DFT results

compound & space group & case & method & remark & result \\
\hline
Cmcm InBr(010) on P-421m BaS3(001) & - & - & r2SCAN+rVV10 with HSE06 band edges & - & barrier height for holes going from InBr to BaS$_3$ 1.95 eV; barrier height for electrons going from BaS$_3$ to InBr 0.80 eV \\
tetragonal AgCu$_2$NbSe$_4$ & P$\bar{4}$2m, #111 & Mg$_\text{Cu}$ & HSE06 hybrid DFT & further charges may be stable & (+/0) donor level above the valence band 1.38 eV; (+/0) donor level below the conduction band 0.64 eV \\
monoclinic KLaTi$_2$O$_6$ & C2/m, #12 & - & PBEsol+DMFT & - & calculated bandgap energy 4.8 eV \\
PtPd2NiGe2 & P-4m2 & - & vdW-DF-cx & - & volume 15 Å3/atom \\
monoclinic MgH$_2$Se$_2$O$_8$ & P2$_1$/c, #14 & - & r2SCAN meta-GGA & - & average volume of magnesium atoms by Bader partitioning 4.7 Å3; average volume of hydrogen atoms by Bader partitioning 1.6 Å3; average volume of selenium atoms by Bader partitioning 8.2 Å3; average volume of oxygen atoms by Bader partitioning 16.7 Å3 \\
rhombohedral TiF$_3$ & - & - & HSE06+D3 & - & calculated smallest direct gap 2.87 eV \\
BiSb3Te6 & R-3m & - & HSE06 + SOC & - & intrinsic conductivity per unit relaxation time (σ/τ) at T = 300 K 0.15 ×10¹⁸ per Ω m s; intrinsic conductivity per unit relaxation time (σ/τ) at T = 600 K 1.8 ×10¹⁸ per Ω m s; intrinsic conductivity per unit relaxation time (σ/τ) at T = 900 K 4.9 ×10¹⁸ per Ω m s \\
zinc-blende GeSi & - & Au$_\text{Ge}$ & r2SCAN with HSE06 band edges & further charges may be stable & photoluminescence linewidth at 300 K for recombination of a conduction-band electron with the defect in charge state 0 0.25 eV \\
tetragonal Cs$_2$SrH$_2$Cl$_2$ & I4/mmm, #139 & - & r2SCAN+rVV10 shifted to the HSE06 gap & - & n$_o$(589 nm) 1.68; refractive index at 589 nm for light polarized along c 1.69 \\
orthorhombic K$_4$Nb$_2$OS$_{10}$ & Pca2$_1$, #29 & - & HSE06 hybrid DFT & - & calculated bandgap energy 2.5 eV \\
2D heterostructure HfSSe/WSi$_2$N$_4$ & - & - & HSE06 with r2SCAN's spin-orbit shift & - & calculated band gap E$_g$ of WSi$_2$N$_4$ 2.730 eV; calculated band gap E$_g$ of HfSSe 1.411 eV \\
MgCd2HgTe4 & P-42m & - & HSE06 hybrid DFT & - & lowest optical phonon frequency at Γ (imaginary shown as negative) 28.60 cm⁻¹ \\